DFT results

When AlTi12Si5C6 (P-62m) is calculated with r²SCAN, the unit cell volume is 312.7 Å³ and the number of atoms in the cell is 24.

When Ga2Mn7O6 (C2/m) is calculated with r²SCAN, the cell volume V is 367.7 Å³ and the number of formula units Z is 2.

We ran r²SCAN on cristobalite-type GeO2 (P4_12_12) and found that its volume of the conventional unit cell is 178.7 Å³ and its number of formula units Z is 4.

When SeO2 (C2/c) is calculated with rVV10, the volume of the unit cell is 187.4 Å³ and the number of atoms in the cell is 12.

When Li2Mg (Cmcm) is calculated with PET-MAD-S 1.6 (machine-learned potential), the volume of the unit cell is 252.8 Å³ and the number of atoms in the cell is 12.

We ran r²SCAN on Nb6ScKCl18 (R3) and found that its volume of the conventional unit cell (hexagonal axes, 78 atoms) is 1885 Å³.

When AuCo2Zr2 (Immm) is calculated with r²SCAN, the cell volume V is 164.9 Å³ and the number of atoms in the cell is 10.

When Si3Ge2C3 (Fmm2) is calculated with PBEsol, the conventional cell volume (32 atoms) is 423.3 Å³.

We ran HSE06 on Pb4Ca2Se3S3 (P2/m) and found that its unit cell volume is 325.0 Å³, its number of atoms in the cell is 12 and its volume per atom is 27.08 Å³.

We ran r²SCAN+rVV10 on ZnNiBa (P-6m2) and found that its volume of the unit cell is 72.48 Å³, its number of atoms in the cell is 3 and its volume per atom is 24.16 Å³.

When Al4ZnIr5 (P4/mmm) is calculated with PET-MAD-S 1.6 (machine-learned potential), the cell volume is 134.7 Å³ and the number of atoms in the cell is 10.

When marcasite-type FeSe2 is calculated with WC, the cell volume V (6 atoms) is 95.87 Å³.

When Ca3Sb2P (P6_3) is calculated with LDA, the volume of the unit cell (12 atoms) is 333.0 Å³.

When Ni2MoW (Pm) is calculated with EAM (force field), the cell volume V is 55.59 Å³, the number of formula units Z is 1 and the volume per atom is 13.90 Å³.

When W12IrAl7O48 (P1) is calculated with r²SCAN, the volume of the conventional unit cell (Z = 1) is 1059 Å³.

When LaIrSn2 (Cmcm) is calculated with r²SCAN, the volume of the conventional unit cell is 401.3 Å³ and the number of formula units Z is 4.

We ran WC on L12 PdCu3 (Pm-3m) and found that its unit-cell volume is 49.48 Å³, its number of formula units Z is 1 and its volume per atom is 12.37 Å³.

We ran r²SCAN+D3(BJ) on KSbCl4 (C2/m) and found that its cell volume V (Z = 2) is 352.5 Å³.

When Zn4W2Ti3Sc3 (I4/mmm) is calculated with PET-OMat-S (machine-learned potential), the unit-cell volume is 417.2 Å³ and the number of atoms in the cell is 24.

When Ni2RbS2 (I4/mmm) is calculated with r²SCAN, the volume of the unit cell (10 atoms) is 191.1 Å³ and the volume per atom is 19.11 Å³.

When AlTc2 (I4/mmm) is calculated with r²SCAN, the volume of the conventional unit cell (6 atoms) is 83.46 Å³ and the volume per atom is 13.91 Å³.

We ran PBEsol on MgNi2FeN (P4/mmm) and found that its unit cell volume (5 atoms) is 53.10 Å³.

We ran r²SCAN on WTiInN2 (Cmcm) and found that its cell volume V (120 atoms) is 1630 Å³ and its volume per atom is 13.58 Å³.

We ran PBEsol on NaCl-type ScSe and found that its volume of the unit cell is 156.8 Å³ and its number of formula units Z is 4.